Computed values

Calculations on Fe2Al3Ga [C2] (+1% biaxial strain in the (001) plane) with CHGNet 0.3.0 (machine-learned potential) yield a lowest q = 0 optical phonon frequency ν_opt (minus sign if imaginary) of 58.17 cm^-1.
With DFT-PBEsol, we obtain for BeCuGaTe3 [Cm] a lowest q = 0 optical phonon frequency ν_opt (minus sign if imaginary) of 55.04 cm^-1.
Calculations on FrOsF6 [R-3m] ((10-10) in-plane biaxial strain of +2%, no out-of-plane cell relaxation) with DFT-r2SCAN yield a lowest q = 0 optical phonon frequency ν_opt (minus sign if imaginary) of -26.88 cm^-1.
With SG4, we obtain for Mg2Cd2Se3Te [Pm] a lowest q = 0 optical phonon frequency ν_opt (minus sign if imaginary) of 25.15 cm^-1.
Calculations on CaNa2SiSTe3 [Cm] with DFT-HSE06 yield a lowest q = 0 optical phonon frequency ν_opt (minus sign if imaginary) of 43.37 cm^-1.
Calculations on KAgCl3 [R-3c] with DFT (LDA) yield a lowest q = 0 optical phonon frequency ν_opt (minus sign if imaginary) of -28.17 cm^-1.
With DFT (LDA), we obtain for GaAl2As2Sb [I-4m2] a lowest q = 0 optical phonon frequency ν_opt (minus sign if imaginary) of 65.25 cm^-1.
With DFT-PBEsol, we obtain for BiGaF6 [R-3] ((11-20) in-plane biaxial strain of +1%, no out-of-plane cell relaxation) a lowest q = 0 optical phonon frequency ν_opt (minus sign if imaginary) of 93.91 cm^-1.
Calculations on Pt5Cu7 [Cm] with EAM (force field) yield a lowest q = 0 optical phonon frequency ν_opt (minus sign if imaginary) of 83.85 cm^-1.
Calculations on Ba2IrNiO6 [Fm-3m] ((001) in-plane biaxial strain of +3%, no out-of-plane cell relaxation) with DFT-r2SCAN yield a lowest q = 0 optical phonon frequency ν_opt (minus sign if imaginary) of 106.9 cm^-1.
Calculations on ordered Mo0.25W0.75O3 [Pm] ((001) plane strained biaxially by +0.8%) with DFT-r2SCAN yield a lowest q = 0 optical phonon frequency ν_opt (minus sign if imaginary) of -149.5 cm^-1.
Calculations on CaCoSn [P4/nmm] with DFT-PBEsol yield a lowest q = 0 optical phonon frequency ν_opt (minus sign if imaginary) of 70.77 cm^-1.
With DFT-HSE06, we obtain for PdCuAsO [P4/nmm] a lowest q = 0 optical phonon frequency ν_opt (minus sign if imaginary) of 15.97 cm^-1.
Calculations on Pd2PtAu [P4/mmm] with DFT-r2SCAN yield a lowest q = 0 optical phonon frequency ν_opt (minus sign if imaginary) of 69.46 cm^-1.
Calculations on Na2AsPS4 [P1] (+2% uniaxial strain along [001]) with r2SCAN+D3(BJ) yield a lowest q = 0 optical phonon frequency ν_opt (minus sign if imaginary) of 63.41 cm^-1, a relative permittivity εr (electronic contribution, averaged over directions) of 5.118 and a long-wavelength refractive index n∞ averaged over polarisation directions of 2.262.
With MACE-MPA-0 (machine-learned potential), we obtain for TaNb2Bi3 [I41md] a lowest q = 0 optical phonon frequency ν_opt (minus sign if imaginary) of 27.13 cm^-1.
Calculations on KNaCaSn [F-43m] with DFT-PBEsol yield a lowest q = 0 optical phonon frequency ν_opt (minus sign if imaginary) of 95.18 cm^-1, a lattice thermal conductivity at 300 K, averaged over x, y and z of 1.284 W/mK and an isotopically pure lattice thermal conductivity κ_pure at 300 K, averaged over x, y and z of 1.290 W/mK.
With PET-MAD-S 1.6 (machine-learned potential), we obtain for Pb6GeSn5 [P3m1] a lowest q = 0 optical phonon frequency ν_opt (minus sign if imaginary) of 13.47 cm^-1.
With PET-OMat-S (machine-learned potential), we obtain for LaPdCu2 [R3m] a lowest q = 0 optical phonon frequency ν_opt (minus sign if imaginary) of 75.87 cm^-1.
With DFT-PBEsol, we obtain for Pt7Au [Fm-3m] a lowest q = 0 optical phonon frequency ν_opt (minus sign if imaginary) of 83.14 cm^-1, a total EPC strength λ of 0.429 and an electronic mean free path ℓ at 300 K of 6.122 nm.
Calculations on ordered Sr0.25Ba0.75S [P4/mmm] with PET-OMat-S (machine-learned potential) yield a lowest q = 0 optical phonon frequency ν_opt (minus sign if imaginary) of 46.92 cm^-1, a lattice thermal conductivity at 300 K, averaged over x, y and z of 3.850 W/mK, a basal-plane (⊥ c) lattice thermal conductivity at T = 300 K of 3.966 W/mK, a c-axis κ_lat at 300 K of 3.619 W/mK and an isotopically pure lattice thermal conductivity κ_pure at 300 K, averaged over x, y and z of 3.862 W/mK.
With r2SCAN+D3(BJ), we obtain for zirconium trisulfide (ZrS3) [P21/m] (uniaxial [010] strain of +1.5%) a lowest q = 0 optical phonon frequency ν_opt (minus sign if imaginary) of 82.91 cm^-1.
With PET-OMAD-S (machine-learned potential), we obtain for ordered GaP0.6Sb0.4 [R3m] (fixed In5P3Sb2 cell) a lowest q = 0 optical phonon frequency ν_opt (minus sign if imaginary) of 38.13 cm^-1.
Calculations on ZnAl2ZrN4 [Pm] with DFT-HSE06 yield a lowest q = 0 optical phonon frequency ν_opt (minus sign if imaginary) of 136.1 cm^-1.
With DFT-r2SCAN, we obtain for rock-salt PbSe [Fm-3m] (-3.6% uniaxial strain along [111], other dimensions held) a lowest q = 0 optical phonon frequency ν_opt (minus sign if imaginary) of 45.98 cm^-1.
Calculations on Nb4Ni4SiGe3 [I4mm] (+0.75% uniaxial strain along [110]) with DFT-PBEsol yield a lowest q = 0 optical phonon frequency ν_opt (minus sign if imaginary) of 109.4 cm^-1.
With rVV10, we obtain for ZrW2S5Se [Cm] a lowest q = 0 optical phonon frequency ν_opt (minus sign if imaginary) of 51.43 cm^-1.
With PET-OMat-S (machine-learned potential), we obtain for Mo2Ru3Ni [P3m1] (+1.5% shear strain between [11-20] and [1-100]) a lowest q = 0 optical phonon frequency ν_opt (minus sign if imaginary) of 65.71 cm^-1.
With rVV10, we obtain for LiAg3 [Pm-3m] (on the lattice of PtAg3) a lowest q = 0 optical phonon frequency ν_opt (minus sign if imaginary) of 95.78 cm^-1.
With DFT-PBEsol, we obtain for Ga4As2BiP [I-4] ((110) in-plane biaxial strain of +1.6%, no out-of-plane cell relaxation) a lowest q = 0 optical phonon frequency ν_opt (minus sign if imaginary) of 60.70 cm^-1.
Calculations on Ru2Al3 [I4/mmm] ((110) in-plane biaxial strain of -4.5%, no out-of-plane cell relaxation) with DFT-PBEsol yield a lowest q = 0 optical phonon frequency ν_opt (minus sign if imaginary) of 151.3 cm^-1.
With PET-OMAD-S+D3(BJ) (machine-learned potential), we obtain for zinc germanium phosphide (ZnGeP2) [I-42d] (fixed ZnGeAs2 cell) a lowest q = 0 optical phonon frequency ν_opt (minus sign if imaginary) of 102.5 cm^-1.